DFT results

Calculations on Au1 Ca1 In4 (space group Pmma) with DFT (r2SCAN) yield a states at the Fermi level per eV per atom of its element (Ca 3d) of 0.29, a states at the Fermi level per eV per atom of its element (Au 5d) of 0.069, a states at the Fermi level per eV per atom of its element (In 5s) of 0.11 and a states at the Fermi level per eV per atom of its element (In 5p) of 0.34. Calculations on Mg3Pd2In4 (space group C2/m) with DFT (r2SCAN) yield a states at the Fermi level per eV per atom of its element (Pd 4d) of 0.14, a states at the Fermi level per eV per atom of its element (In 5s) of 0.072 and a states at the Fermi level per eV per atom of its element (In 5p) of 0.48. With DFT (r2SCAN), we obtain for Cu1 Ti1 Zn6 (space group Amm2) a states at the Fermi level per eV per atom of its element (Ti 3d) of 1.52, a states at the Fermi level per eV per atom of its element (Cu 3d) of 0.090 and a states at the Fermi level per eV per atom of its element (Zn 3d) of 0.010. Calculations on Ca2FeB10 (space group Pbam) with DFT (r2SCAN) yield a states at the Fermi level per eV per atom of its element (Ca 3d) of 0.020, a states at the Fermi level per eV per atom of its element (Fe 3d) of 0.15 and a states at the Fermi level per eV per atom of its element (B 2p) of 0.019. Calculations on Ca3 Mg1 Ni14 (space group R3m) with DFT (r2SCAN) yield a states at the Fermi level per eV per atom of its element (Ca 3d) of 0.15 and a states at the Fermi level per eV per atom of its element (Ni 3d) of 0.74. Calculations on Hf3 N2 (space group R3m) with DFT (r2SCAN) yield a states at the Fermi level per eV per atom of its element (Hf 5d) of 0.63 and a states at the Fermi level per eV per atom of its element (N 2p) of 0.16. Calculations on B4 Ir4 La2 Rh1 (space group Fmmm) with DFT (r2SCAN) yield a states at the Fermi level per eV per atom of its element (La 5d) of 0.49, a states at the Fermi level per eV per atom of its element (La 4f) of 0.087, a states at the Fermi level per eV per atom of its element (Rh 4d) of 0.44, a states at the Fermi level per eV per atom of its element (Ir 5d) of 0.19 and a states at the Fermi level per eV per atom of its element (B 2p) of 0.12. With DFT (r2SCAN), we obtain for Ag4Au5In (space group P4/mmm) a states at the Fermi level per eV per atom of its element (Ag 4d) of 0.052, a states at the Fermi level per eV per atom of its element (Au 5d) of 0.089, a states at the Fermi level per eV per atom of its element (In 5s) of 0.31 and a states at the Fermi level per eV per atom of its element (In 5p) of 0.33.